Formula & Symmetry & Case & Theory & Remark & Result & measured \\
\hline
β-Ga2O3 & C2/m & Mg on Ga's site next to Zn on Ga's site & PBE0 & the host may rearrange around Mg_Ga–Zn_Ga(+1) & association energy ((Mg$_{\mathrm{Ga}}$-Zn$_{\mathrm{Ga}}$)$^{•}$ formed from Mg$_{\mathrm{Ga}}^{×}$ + Zn$_{\mathrm{Ga}}^{•}$, isolated defects minus complex) 0.41 eV & - \\
Sr$_{2}$RuRh$_{3}$Si$_{4}$ & P$\bar{4}$m2, No. 115 & - & DFT (r2SCAN) & - & Sr-site V$_{zz}$ -6.22 ×10²¹ V/m²; EFG asymmetry parameter η at the Sr site 0.08; modulus of the strontium nuclear quadrupole coupling e²Qq/h 45.8 MHz; highest pure quadrupole resonance frequency of strontium 7.64 MHz; Ru-site V$_{zz}$ 3.91 ×10²¹ V/m²; EFG asymmetry parameter η at the Ru site 0.00 & - \\
Sc$_{2}$MgPd$_{4}$In & P4/mmm, No. 123 & - & DFT (r2SCAN) & - & minimum Mg–Pd interatomic distance 2.80 Å; minimum Sc–Pd interatomic distance 2.80 Å; minimum Pd–In interatomic distance 2.83 Å & - \\
SrFeN & Cmcm, No. 63 & - & DFT (r2SCAN) & - & net magnetization 0.00 μB/atom & - \\
Ca2InSbAs & P21/m & - & r2SCAN+rVV10 & - & reflectivity at 450 nm 38 %; reflectivity at 550 nm 42 %; reflectivity at 633 nm 48 %; reflectivity at 650 nm 49 % & - \\
MnIrGe & Pnma, No. 62 & - & DFT (r2SCAN) & - & magnetic moment on the manganese atom 3.97 Bohr magnetons; magnetic moment on the iridium atom 0.15 Bohr magnetons; magnetic moment on the germanium atom -0.05 Bohr magnetons & - \\
PbSiGe$_{2}$ & Amm2, No. 38 & - & MS1 & - & mean density of states in a window of roughly ±0.2 eV centred on E$_{F}$ 0.051 states/eV per atom & - \\
Ag3Ga & Pm-3m & +0.8% biaxial strain in the (111) plane & DFT (LDA) & - & atomic volume 15.9 Å^3/atom & - \\
BaPdS$_{2}$ & Cmcm, No. 63 & at T = 300 K & r2SCAN+rVV10 & - & lattice contribution to the thermal conductivity 2.2 W/(m K); lattice thermal conductivity without isotope scattering 2.3 W/(m K); phonon thermal conductivity for a grain size of 100 nm 1.8 W/(m K); phononic thermal diffusivity 1.5 mm²/s; volumetric heat capacity at constant volume 1.52 MJ/(m³ K); anharmonic phonon linewidth as a percentage of phonon frequency (weighted by heat capacity) 2.3 & - \\
FeCo$_{4}$ & I4/m, No. 87 & - & DFT (r2SCAN) & - & magnetisation μ$_{0M}$ 2.20 T; spin polarization P at the Fermi energy -64 % & Fe0.2Co0.8 (alloy): saturation moment per atom = 1.95 μB \\
SrAl$_{3}$ & R$\bar{3}$m, No. 166 & - & DFT (r2SCAN) & - & net magnetization 0.00 μB/atom & - \\
Cu2ZnPbS4 & I-4 & - & DFT-PBEsol & - & atomic volume 20.2 Å^3/atom & - \\
PtAg$_{2}$Au$_{5}$ & Pbam, No. 55 & - & DFT (r2SCAN) & - & imaginary part of the interband dielectric function at 0.5 eV 56; imaginary part of the interband dielectric function at 0.75 eV 48; imaginary part of the interband dielectric function at 1 eV 19; imaginary part of the interband dielectric function at 1.25 eV 12; imaginary part of the interband dielectric function at 1.5 eV 13; imaginary part of the interband dielectric function at 2 eV 11 & - \\
SrCaNb2N2O4 & I4mm & - & Hartree-Fock & - & atomic volume 14.6 Å^3/atom & - \\
NaTh$_{2}$O$_{2}$Te$_{2}$Cl & I4/mmm, No. 139 & - & r2SCAN+rVV10 & - & net magnetization 0.00 μB/atom & - \\
Ba$_{3}$Pt$_{7}$Au$_{2}$ & R$\bar{3}$m, No. 166 & - & DFT (r2SCAN) & - & average atomic basin volume of barium from Bader analysis 22.2 Å^3; average atomic basin volume of platinum from Bader analysis 20.7 Å^3; average atomic basin volume of gold from Bader analysis 19.3 Å^3 & - \\
C3H20Cl2N2O5Pt & P-1 & - & GW (G0W0 from r2SCAN) & - & computed min. direct gap 4.758 eV & - \\
SnCdTe$_{2}$ & P3m1, No. 156 & - & rVV10 & - & lowest ω$_{opt}$(Γ) (< 0 if imaginary) 10.68 cm^-1 & - \\
ordered Cd$_{0.5}$Zn$_{0.5}$GeAs$_{2}$ & I$\bar{4}$, No. 82 & bands: hse06, direction: fastest, kelvin: 300, field: 100, length: 50, height: 0.2 & ensemble Monte Carlo (on r2SCAN's valleys corrected by HSE06, with an input set by hand) & with an input chosen by hand & maximum of the electron velocity–field curve 1.72 10⁷ cm/s; applied field needed to bring electrons to 90% of their highest drift velocity 0.9 kV/cm; electric field at peak electron drift velocity 1.3 kV/cm; relative decrease in electron velocity between the peak-velocity field and twice that field 28 %; v$_{drift}$ (electrons, F = 100 kV/cm) 0.44 10⁷ cm/s; average carrier energy for electrons under a 100 kV/cm applied field 0.646 eV & - \\
ordered BaZr$_{0.5}$Ti$_{0.5}$N$_{2}$ & P4mm, No. 99 & - & r2SCAN + SOC & The undoped crystal's own electrons and holes change the coefficient by 10 μV/K or more up to 10¹⁸ per cm³ at 900 K, and the second set's often at heavier doping and lower temperature too. Those values hang on the gap, and on giving electrons and holes the same relaxation time. r2SCAN usually makes a gap too narrow. HSE06 gives these bands a gap of 1.86 eV & undoped a-axis Seebeck coefficient at 600 K -409 μV/K; undoped a-axis Seebeck coefficient at 900 K -262 μV/K & - \\
AsPO5 & P212121 & at 600 K & DFT (r2SCAN) & - & 50% thermal conductivity accumulation frequency 90 cm^-1; 90% thermal conductivity accumulation frequency 235 cm^-1 & - \\
Zr2FePtSb2 & I-42d & - & DFT (r2SCAN) & signs depend on the cell's orientation & piezoelectric modulus e$_{14}$ 0.38 C m⁻²; piezoelectric modulus e$_{36}$ 0.72 C m⁻² & - \\
Cs2LiGaP2 & Ibam & - & r2SCAN+rVV10 & - & hull distance 0.0 meV atom⁻¹; atomisation energy per atom 2.90 eV atom⁻¹; density 4.19 g/cm^3 & - \\
ordered Mg$_{0.5}$Cd$_{0.5}$Se & R3m, No. 160 & p-type conduction & r2SCAN + SOC & - & Seebeck coefficient α for a doping density of 1e+18/cm³ at 600 K 615 μV/K; Seebeck coefficient α for a doping density of 1e+19/cm³ at 600 K 418 μV/K; Seebeck coefficient α for a doping density of 1e+20/cm³ at 600 K 236 μV/K; Seebeck coefficient α for a doping density of 1e+21/cm³ at 600 K 96 μV/K & - \\
Ti$_{3}$VS$_{6}$ & P$\bar{3}$1c, No. 163 & - & DFT (r2SCAN) & - & modulus of elasticity in shear 59.3 GPa; Young's modulus 141 GPa; Poisson's ratio 0.19; density 3.62 g/cm^3; B 75.1 GPa; universal anisotropy 0.12 & - \\
RbAuTe$_{4}$ & C2/c, No. 15 & - & r2SCAN+rVV10 & - & 4p orbital population per Rb atom (occupied states) 6.0; barycentre of the filled part of the Rb 4p band referenced to the valence band edge E$_{v}$ -11.26 eV; 5d orbital population per Au atom (occupied states) 9.5; barycentre of the filled part of the Au 5d band referenced to the valence band edge E$_{v}$ -4.65 eV; 5s orbital population per Te atom (occupied states) 1.9; barycentre of the filled part of the Te 5s band referenced to the valence band edge E$_{v}$ -11.02 eV & - \\
Hf$_{2}$Mo & Cmcm, No. 63 & ε_[010] = +2%, uniaxial & DFT-PBEsol & - & computed bandgap 0.00 eV & - \\
BaTa2O6 & Pmma & holes & HSE06 + SOC & - & Seebeck coefficient α for a doping density of 1e+18/cm³ at 900 K 828 μV/K; Seebeck coefficient α for a doping density of 1e+19/cm³ at 900 K 629 μV/K; Seebeck coefficient α for a doping density of 1e+20/cm³ at 900 K 431 μV/K; Seebeck coefficient α for a doping density of 1e+21/cm³ at 900 K 231 μV/K & - \\
Fe$_{2}$RhPt$_{4}$Cu & P4mm, No. 99 & - & DFT (r2SCAN) & - & incompressibility 227 GPa & - \\
CaY$_{2}$Mg$_{3}$ & P4/mmm, No. 123 & - & DFT (r2SCAN) & - & DOS(E$_{F}$) 0.88 per eV per atom & - \\
MnIrCuGa & F$\bar{4}$3m, No. 216 & - & DFT (r2SCAN) & - & reflection dip wavelength λ$_{dip}$ 410 nm; reflectivity at the bottom of the spectral dip 44 % & - \\
V6AuGa & Pm-3 & - & DFT (r2SCAN) & - & incompressibility 148 GPa & - \\